Calculated properties

FeRh4Pt [P4/mmm] | r2SCAN | average QTAIM charge of Fe 0.62 e | average QTAIM charge of Rh -0.10 e | average QTAIM charge of Pt -0.20 e
SrLaGa3O7 [Cmm2] | r2SCAN | average QTAIM charge of Sr 1.66 e | average QTAIM charge of La 2.23 e | average QTAIM charge of Ga 1.89 e | average QTAIM charge of O -1.37 e
Fe3MoPt12 [P4/mmm, no. 123] | r2SCAN | average QTAIM charge of Mo 1.28 e | average QTAIM charge of Fe 1.04 e | average QTAIM charge of Pt -0.37 e
Cu2Sr2Zn15 [R-3m, no. 166] | r2SCAN | average QTAIM charge of Sr 1.31 e | average QTAIM charge of Cu -0.19 e | average QTAIM charge of Zn -0.15 e